crystal, symmetry, method, result
Y4Bi3Se, Cmmm, r²SCAN+rVV10, centre of gravity of the occupied Se 4p states with respect to the Fermi energy -4.81 eV
Rb2TlCdBr6, P21/c, r²SCAN+rVV10, centre of gravity of the occupied Cd 4d states with respect to the Fermi energy -8.29 eV; 4p orbital population per Br atom (occupied states) 5.6; centre of gravity of the occupied Br 4p states with respect to the Fermi energy -2.31 eV
Sc4SnC2As, P-6m2, r2SCAN, centre of gravity of the occupied C 2p states with respect to the Fermi energy -1.99 eV; 4s orbital population per As atom (occupied states) 1.7; centre of gravity of the occupied As 4s states with respect to the Fermi energy -10.70 eV; 4p orbital population per As atom (occupied states) 3.8; centre of gravity of the occupied As 4p states with respect to the Fermi energy -2.71 eV
InGe2SbTe5, P3m1, r²SCAN+rVV10, centre of gravity of the occupied Te 5p states with respect to the Fermi energy -3.10 eV
Y6Te3SeS2, C2/m, r²SCAN+rVV10, centre of gravity of the occupied Se 4p states with respect to the Fermi energy -5.34 eV; 3p orbital population per S atom (occupied states) 4.5; centre of gravity of the occupied S 3p states with respect to the Fermi energy -5.74 eV
Sn2SbTe4, Cmmm, r²SCAN+rVV10, centre of gravity of the occupied Sb 5p states with respect to the Fermi energy -3.68 eV; 5s orbital population per Te atom (occupied states) 1.8; centre of gravity of the occupied Te 5s states with respect to the Fermi energy -11.07 eV; 5p orbital population per Te atom (occupied states) 4.3; centre of gravity of the occupied Te 5p states with respect to the Fermi energy -2.51 eV
Chevrel-phase YbMo6S8, -, r2SCAN, centre of gravity of the occupied S 3p states with respect to the Fermi energy -3.84 eV
Sc3PuS4, R-3m, r2SCAN, centre of gravity of the occupied S 3p states with respect to the Fermi energy -5.41 eV
Y8CAs3Te4, R-3m, r²SCAN+rVV10, centre of gravity of the occupied As 4p states with respect to the Fermi energy -3.21 eV; 5s orbital population per Te atom (occupied states) 1.6; centre of gravity of the occupied Te 5s states with respect to the Fermi energy -12.26 eV; 5p orbital population per Te atom (occupied states) 4.6; centre of gravity of the occupied Te 5p states with respect to the Fermi energy -3.87 eV
Cu2GeSe4, I-42m, r2SCAN, centre of gravity of the occupied Se 4p states with respect to the Fermi energy -2.95 eV
CuInTiS3, Cmcm, r2SCAN, centre of gravity of the occupied Ti 3d states with respect to the Fermi energy -3.37 eV; 3p orbital population per S atom (occupied states) 4.7; centre of gravity of the occupied S 3p states with respect to the Fermi energy -3.86 eV
CrTa2Se2S4, R3m, r²SCAN+rVV10, centre of gravity of the occupied S 3p states with respect to the Fermi energy -3.36 eV
Y6BiSe4, Cmcm, r²SCAN+rVV10, centre of gravity of the occupied Se 4p states with respect to the Fermi energy -5.06 eV
C16H8Br6IS12, P-1, r²SCAN+rVV10, centre of gravity of the occupied I 5p states with respect to the Fermi energy -2.81 eV; 4p orbital population per Br atom (occupied states) 5.1; centre of gravity of the occupied Br 4p states with respect to the Fermi energy -3.73 eV
KAmS2, R-3m, r²SCAN+rVV10, centre of gravity of the occupied S 3p states with respect to the Fermi energy -2.57 eV
ScMn2BC, Cmcm, r2SCAN, centre of gravity of the occupied C 2p states with respect to the Fermi energy -3.54 eV